{"compound": "orthorhombic SrN₆(113) on cubic InAs(110)", "method": "r2SCAN+rVV10 with HSE06 band edges", "valence offset (film less substrate) [eV]": -2.24, "conduction offset (film less substrate) [eV]": 2.38}
{"compound": "cubic PbS(111) on trigonal La₂O₂Se(0001)", "method": "r2SCAN+rVV10 with HSE06 band edges", "valence offset (film less substrate) [eV]": 0.958, "conduction offset (film less substrate) [eV]": -1.86}
{"compound": "P41212 TeO2(101) on R-3 Zn2SiO4(21-31)", "method": "r2SCAN+rVV10 with HSE06 band edges", "valence offset (film less substrate) [eV]": 0.48, "conduction offset (film less substrate) [eV]": -0.24}
{"compound": "orthorhombic BaSi₂O₅(100) on rhombohedral SmSI(0001)", "method": "r2SCAN+rVV10 with HSE06 band edges", "remark": "4f levels left out", "valence offset (film less substrate) [eV]": 0.0324, "conduction offset (film less substrate) [eV]": 3.54}
{"compound": "tetragonal GeO₂(100) on cubic Si(100), coincidence cell 2", "method": "r2SCAN+rVV10 with HSE06 band edges", "valence offset (film less substrate) [eV]": -3.41, "conduction offset (film less substrate) [eV]": -0.779}
{"compound": "tetragonal HgI₂(001) on hexagonal BeO(101̄0)", "method": "r2SCAN+rVV10 with HSE06 band edges", "valence offset (film less substrate) [eV]": 1.73, "conduction offset (film less substrate) [eV]": -6.10}
{"compound": "rock-salt NaI(100) on rhombohedral Y₆WO₁₂(112̄0)", "method": "r2SCAN+rVV10 with HSE06 band edges", "valence offset (film less substrate) [eV]": 0.51, "conduction offset (film less substrate) [eV]": 0.56}
{"compound": "trigonal CaSb₂O₆(112̄0) on orthorhombic ScAlN₂(100) [wurtzite (11-20)]", "method": "r2SCAN+rVV10 with HSE06 band edges", "valence offset (film less substrate) [eV]": -2.09, "conduction offset (film less substrate) [eV]": -1.49}
{"compound": "cubic La₂Hf₂O₇(110) on rhombohedral GeTe(112̄0), coincidence cell 2", "method": "r2SCAN+rVV10 with HSE06 band edges", "valence offset (film less substrate) [eV]": -3.34, "conduction offset (film less substrate) [eV]": 1.86}
{"compound": "cubic CaO(100) on cubic BaO(100)", "method": "r2SCAN+rVV10 with HSE06 band edges", "valence offset (film less substrate) [eV]": -1.13, "conduction offset (film less substrate) [eV]": 0.954}
{"compound": "rutile CoF₂(100) on cubic MgAl₂O₄(110)", "method": "r2SCAN+rVV10 with HSE06 band edges", "valence offset (film less substrate) [eV]": -0.659, "conduction offset (film less substrate) [eV]": -2.96}
{"compound": "4H SiC(112̄0) on orthorhombic PdF₄(100)", "method": "r2SCAN+rVV10 with HSE06 band edges", "valence offset (film less substrate) [eV]": 0.61, "conduction offset (film less substrate) [eV]": 0.80}
{"compound": "hexagonal CuScO₂(112̄0) on tetragonal BaHfN₂(001)", "method": "r2SCAN+rVV10 with HSE06 band edges", "valence offset (film less substrate) [eV]": -0.34, "conduction offset (film less substrate) [eV]": 1.17}
{"compound": "R-3m YOF(0001) on P312 SrGeTeO6(0001)", "method": "r2SCAN+rVV10 with HSE06 band edges", "valence offset (film less substrate) [eV]": -1.61, "conduction offset (film less substrate) [eV]": -0.20}
{"compound": "trigonal Sm₂O₂S(011̄1) on orthorhombic Bi₂SiO₅(100)", "method": "r2SCAN+rVV10 with HSE06 band edges", "remark": "4f levels left out", "valence offset (film less substrate) [eV]": 0.957, "conduction offset (film less substrate) [eV]": 1.15}
{"compound": "Cmc21 Sr2Nb2O7(010) on P-4m2 InGaAs2(100) [zincblende (110)]", "method": "r2SCAN+rVV10 with HSE06 band edges", "valence offset (film less substrate) [eV]": -4.14, "conduction offset (film less substrate) [eV]": -0.65}
{"compound": "tetragonal Si₃Ge(112) [diamond structure (110)] on tetragonal CuInS₂(110)", "method": "r2SCAN+rVV10 with HSE06 band edges", "remark": "not checked against measurements", "valence offset (film less substrate) [eV]": 0.71, "conduction offset (film less substrate) [eV]": 0.35}
{"compound": "cubic BaTe(100) on cubic PbTe(110), coincidence cell 2", "method": "r2SCAN+rVV10 with HSE06 band edges", "valence offset (film less substrate) [eV]": -0.363, "conduction offset (film less substrate) [eV]": 1.30}
{"compound": "pyrochlore La₂Zr₂O₇(110) on cubic Si(110)", "method": "r2SCAN+rVV10 with HSE06 band edges", "valence offset (film less substrate) [eV]": -3.10, "conduction offset (film less substrate) [eV]": 1.33}
{"compound": "tetragonal BaZrN₂(001) on trigonal PtS₂(0001)", "method": "r2SCAN+rVV10 with HSE06 band edges", "valence offset (film less substrate) [eV]": 0.45, "conduction offset (film less substrate) [eV]": 1.23}
{"compound": "hexagonal InN(112̄0) on α-Ge₃N₄(101̄0)", "method": "r2SCAN+rVV10 with HSE06 band edges", "valence offset (film less substrate) [eV]": -0.159, "conduction offset (film less substrate) [eV]": -3.30}
{"compound": "hexagonal CaP(101̄0) on rhombohedral BiFeO₃(112̄0)", "method": "r2SCAN+rVV10 with HSE06 band edges", "valence offset (film less substrate) [eV]": 2.22, "conduction offset (film less substrate) [eV]": -0.14}
{"compound": "A-type Nd₂O₃(0001) on rhombohedral Sr₂NI(0001)", "method": "r2SCAN+rVV10 with HSE06 band edges", "remark": "4f levels left out", "valence offset (film less substrate) [eV]": -0.16, "conduction offset (film less substrate) [eV]": 2.31}
{"compound": "cubic BP(110) on trigonal BeF₂(101̄1)", "method": "r2SCAN+rVV10 with HSE06 band edges", "valence offset (film less substrate) [eV]": 6.33, "conduction offset (film less substrate) [eV]": -2.78}
{"compound": "cubic RuSi(100) on tetragonal CdZnTe₂(100) [zincblende (110)]", "method": "r2SCAN+rVV10 with HSE06 band edges", "valence offset (film less substrate) [eV]": 0.58, "conduction offset (film less substrate) [eV]": -0.25}
{"compound": "cubic BeS(100) on cubic BaO(100)", "method": "r2SCAN+rVV10 with HSE06 band edges", "valence offset (film less substrate) [eV]": -0.954, "conduction offset (film less substrate) [eV]": -0.102}
{"compound": "I4/mcm BaTe2(112) on I4/mmm Nd2O2Te(101)", "method": "r2SCAN+rVV10 with HSE06 band edges", "remark": "4f levels left out", "valence offset (film less substrate) [eV]": 0.537, "conduction offset (film less substrate) [eV]": -0.556}
{"compound": "tetragonal SnO₂(110) on cubic SiC₂N₄(110)", "method": "r2SCAN+rVV10 with HSE06 band edges", "valence offset (film less substrate) [eV]": 0.56, "conduction offset (film less substrate) [eV]": -2.15}
{"compound": "Fd-3m Si(111) on P41212 SiO2(101)", "experiment": "the interface of Si with SiO2 (amorphous): valence band offset 4.8 eV (Si's edge is the higher, film, approximate); the interface of SiO2 with Si: conduction band offset 3.25 eV (SiO2's edge is the higher, thermally grown amorphous SiO2 on Si)", "method": "r2SCAN+rVV10 with HSE06 band edges", "valence offset (film less substrate) [eV]": 4.17, "conduction offset (film less substrate) [eV]": -2.27}
{"compound": "Ia-3 AgSbF6(100) on P42/mnm SnO2(100)", "method": "r2SCAN+rVV10 with HSE06 band edges", "valence offset (film less substrate) [eV]": 1.27, "conduction offset (film less substrate) [eV]": 1.75}
{"compound": "trigonal BaMg₂Sb₂(0001) on tetragonal TlSe(100)", "method": "r2SCAN+rVV10 with HSE06 band edges", "valence offset (film less substrate) [eV]": 0.531, "conduction offset (film less substrate) [eV]": 1.17}
{"compound": "orthorhombic InGaN₂(100) [wurtzite (11-20)] on tetragonal AgAuF₄(100)", "method": "r2SCAN+rVV10 with HSE06 band edges", "valence offset (film less substrate) [eV]": 0.128, "conduction offset (film less substrate) [eV]": -0.578}